First-principles data

With r²SCAN+rVV10, we obtain for TlTaOBr2Cl2 (C2) a unit cell volume (Z = 2) of 353.5 Å³ and a volume per atom of 25.25 Å³.
Calculations on Cu2SnTe3 (No. 44) with r²SCAN+rVV10 yield a unit-cell volume (12 atoms) of 338.6 Å³.
Calculations on MgLa2Zn3Al4 (P-4m2) with LDA yield a conventional cell volume of 197.4 Å³ and a number of formula units Z of 1.
Calculations on Th2N2BrCl (No. 99) with r2SCAN yield a volume of the unit cell of 123.9 Å³ and a number of formula units Z of 1.
With PBE, we obtain for PZT 50/50 (No. 123) a unit cell volume (10 atoms) of 136.4 Å³.
Calculations on Ti4Co3Pt (No. 12) with r2SCAN (remark: doubtful) yield a cell volume V of 224.2 Å³ and a number of atoms in the cell of 16.
Calculations on Zr2AgIn (Cmmm) with LDA yield a unit cell volume of 157.3 Å³ and a number of formula units Z of 2.
Calculations on ordered CdS0.5Se0.5 (No. 115) with LDA yield a unit cell volume (4 atoms) of 102.9 Å³.
Calculations on MgHgCdTe3 (P3m1) with r2SCAN yield a volume of the unit cell (12 atoms) of 418.2 Å³.
With MACE-MPA-0 (machine-learned potential), we obtain for Cd2Be5Te7 (No. 160) a cell volume V (hexagonal axes, 42 atoms) of 1107 Å³ and a volume per atom of 26.36 Å³.
Calculations on Mn2PtGe (No. 123) with PBEsol yield a cell volume V of 52.59 Å³ and a number of atoms in the cell of 4.
With r2SCAN, we obtain for wurtzite indium(III) arsenide (No. 186) a volume of the conventional unit cell of 113.9 Å³, a number of atoms in the cell of 4 and a volume per atom of 28.49 Å³.
With optB88-vdW, we obtain for Al5AsSe4 (No. 71) a volume of the conventional unit cell of 403.8 Å³, a number of formula units Z of 2 and a volume per atom of 20.19 Å³.
Calculations on Pt3Ag2Cu2 (No. 12) with HSE06 yield a volume of the unit cell of 209.5 Å³, a number of formula units Z of 2 and a volume per atom of 14.97 Å³.
Calculations on MgCdZn4Se2Te4 (No. 21) with LDA yield a unit cell volume (24 atoms) of 658.4 Å³.
With r2SCAN, we obtain for YPd5Au2 (No. 123) a conventional cell volume of 133.8 Å³ and a number of formula units Z of 1.
With r2SCAN, we obtain for Hf3Ta3Sn2 (No. 155) a cell volume V (hexagonal axes) of 481.7 Å³ and a number of formula units Z of 3.
Calculations on Ba2Au4AlSn3 (No. 115) with r2SCAN yield a conventional cell volume (10 atoms) of 253.6 Å³.
Calculations on Rb3NiH6 (No. 225) with LDA yield a unit cell volume of 590.6 Å³, a number of atoms in the cell of 40 and a volume per atom of 14.76 Å³.
Calculations on Ca(N3)2 (Fddd) with r²SCAN+rVV10 yield a volume of the unit cell of 721.8 Å³ and a number of atoms in the cell of 56.
With LDA, we obtain for hcp titanium a volume of the unit cell of 32.16 Å³ and a number of atoms in the cell of 2.
With r2SCAN, we obtain for SrIn2P2 (No. 194) a volume of the unit cell (Z = 2) of 263.4 Å³.
Calculations on CoAu7 (No. 225) with r2SCAN (remark: not the ground state) yield a volume of the conventional unit cell of 544.5 Å³ and a number of atoms in the cell of 32.
With PET-OMAD-S (machine-learned potential), we obtain for Mg4ScSe5 (I4/mmm) a cell volume of 405.0 Å³ and a number of formula units Z of 2.